DFT results

| Formula | Symmetry | Functional | Remark | Result | expt. |
|---|---|---|---|---|---|
| Co21Sn2B6 | Fm-3m | r2SCAN meta-GGA | - | density ρ 8.80 g/cm³; energy above the lowest-energy combination of other phases 39 meV per atom; cohesive energy 5.01 eV/atom; electronic DOS g(E_F) 0.93 per eV per atom | - |
| amorphous Ge0.09Te0.71S0.2 | - | r2SCAN+rVV10 | a learned potential made the glass; the alloy has partly unmixed | density ρ 5.10 g/cm³ | - |
| TaPd9In2 | P4/mmm | r2SCAN meta-GGA | - | density ρ 12.05 g/cm³; energy above the lowest-energy combination of other phases -5 meV per atom; cohesive energy 4.67 eV/atom; electronic DOS g(E_F) 0.25 per eV per atom | - |
| YGeS3 | P21/c | r2SCAN meta-GGA | - | density ρ 3.83 g/cm³ | - |
| defect chalcopyrite mercury gallium sulfide | - | r2SCAN meta-GGA | - | density ρ 4.86 g/cm³; energy above the lowest-energy combination of other phases -27 meV per atom; cohesive energy 3.22 eV/atom | density = 5 g/cm³ (defect chalcopyrite) |
| KNa2ErI6 | C2 | r2SCAN+rVV10 | - | density ρ 4.28 g/cm³; energy above the lowest-energy combination of other phases 25 meV per atom | - |
| LaSc3As4S4 | Pm | HSE06 hybrid DFT | - | density ρ 4.708 g/cm³; mean NN distance 2.596 Å; lattice constant a 6.787 Å; length of lattice vector b 3.607 Å; unit cell dimension c 10.12 Å; conventional unit cell angle β 92.07 ° | - |
| amorphous Zr0.51La0.26Ti0.12Si0.11O1.87 | - | r2SCAN+rVV10 | a learned potential made the glass | density ρ 5.20 g/cm³ | - |